DFT results

Within r2SCAN with spin–orbit coupling, electron transport in Lu$_{2}$MgGe$_{2}$ in P4/mbm, No. 127 (remark: The undoped crystal's own electrons and holes change the coefficient by 10 μV/K or more up to 10²¹ per cm³ at 300 K, up to 10²¹ at 600 K and up to 10²¹ at 900 K, and the second set's often at heavier doping and lower temperature too. Those values, of which some even have their sign reversed, hang on the overlap, and on giving electrons and holes the same relaxation time. r2SCAN can close a real gap. HSE06 gives these bands no gap) is found to have a Seebeck coefficient S at T = 600 K and doping concentration 1e+18 cm⁻³ of 5 μV K⁻¹, a Seebeck coefficient S at T = 600 K and doping concentration 1e+19 cm⁻³ of 5 μV K⁻¹, a Seebeck coefficient S at T = 600 K and doping concentration 1e+20 cm⁻³ of 5 μV K⁻¹ and a Seebeck coefficient S at T = 600 K and doping concentration 1e+21 cm⁻³ of 5 μV K⁻¹.

Within PBEsol, GaAlSb2 in Pmm2 is found to have a lowest optical phonon frequency at Γ (imaginary shown as negative) of 43.85 1/cm.

Within r2SCAN, Ba3Ca12Mg in P4/mmm is found to have a modulus of rigidity of 6.2 GPa, an elastic modulus of 16.3 GPa, a transverse contraction ratio of 0.32, a ρ$_{calc}$ of 2.10 g cm⁻³, a bulk modulus of 14.7 GPa and a universal anisotropy of 9.4.

Within r2SCAN+rVV10, C12H6HgI2N2O2 in Cc is found to have a mercury 5d occupation number per atom of 9.9, an occupied Hg 5d band centre relative to the VBM of -5.77 eV, a carbon 2p occupation number per atom of 2.5, an occupied C 2p band centre relative to the VBM of -5.58 eV, an oxygen 2p occupation number per atom of 4.5 and an occupied O 2p band centre relative to the VBM of -4.02 eV.

Within TASK, KAlH$_{2}$ in Cmcm, No. 63 is found to have a computed E$_{g}$ (direct) of 1.896 eV.

Mn$_{2}$Bi in P4/nmm, No. 129 was studied in PBEsol (remark: not the ground state), where its lowest optical phonon frequency at Γ (imaginary shown as negative) equals 72.36 1/cm.

Experiment gives CaWO4 (I41/a) a bulk modulus of 78 GPa. Within revPBE+D3, scheelite-type CaWO$_{4}$ is found to have a compression modulus of 75 GPa.

Ca2Rh4InGe3 in P-4m2 was studied in r2SCAN, where its unscreened Drude ħω_p equals 3.86 eV, its unscreened plasma energy (minimum over polarisation directions) equals 3.30 eV, its energy of the lowest-lying plasmon equals 13.50 eV, its localized surface plasmon resonance quality factor −ε$_{1}$/ε$_{2}$ at 633 nm equals 0.39, its solar absorptance at zero transmittance equals 39 % and its daylight transmission at 10 nm thickness equals 31 %.

a-Si–Ge–Zn–Ti–O (19.4 at.% Si, 8.7 at.% Ge, 4.2 at.% Zn, 2.4 at.% Ti and 65.3 at.% O) was studied in r2SCAN+rVV10 (remark: a learned potential made the glass), where its harmonic heat capacity at 500 K equals 0.779 J/g·K and its harmonic heat capacity at 600 K equals 0.823 J/g·K.

Within r2SCAN with spin–orbit coupling, mobile holes (h⁺) in cubic Sc$_{2}$O$_{3}$ is found to have a Seebeck coefficient S at T = 600 K and doping concentration 1e+18 cm⁻³ of 803 μV K⁻¹, a Seebeck coefficient S at T = 600 K and doping concentration 1e+19 cm⁻³ of 604 μV K⁻¹, a Seebeck coefficient S at T = 600 K and doping concentration 1e+20 cm⁻³ of 406 μV K⁻¹ and a Seebeck coefficient S at T = 600 K and doping concentration 1e+21 cm⁻³ of 204 μV K⁻¹.

PtIn$_{2}$ in Fm$\bar{3}$m, No. 225 was studied in r2SCAN, where its modulus of rigidity equals 32 GPa and its elastic modulus equals 88 GPa.

Within r2SCAN+rVV10 with HSE06 band edges, a Br$_{Se}$ center in SiSe$_{2}$ in I$\bar{4}$2d, No. 122 is found to have a PL FWHM (300 K, hole capture, initial charge 0) of 0.52 eV.